Rh4NiPt5 [P3m1, No. 156] by r²SCAN+rVV10 (remark: doubtful: it includes the strain energy of another functional's geometry) => formation energy 0.04 eV/atom
AgScTe2 [R-3m, No. 166] by r2SCAN => formation energy -0.87 eV/atom
Er3Pt [Pnma, No. 62] by r2SCAN => formation energy -0.81 eV/atom
ZrTiZn2Cu2In2 [P-4m2, No. 115] by r²SCAN+SOC => formation energy -0.12 eV/atom
Th2N2S [P-3m1, No. 164] by r²SCAN+rVV10 => formation energy -2.31 eV/atom
Mg2GeO4 [P-3m1, No. 164] by r2SCAN => formation energy -2.50 eV/atom
β1-Mg3In by r2SCAN => formation energy -0.11 eV/atom
Tb11In6Ge4 [I4/mmm] by r2SCAN => formation energy -0.82 eV/atom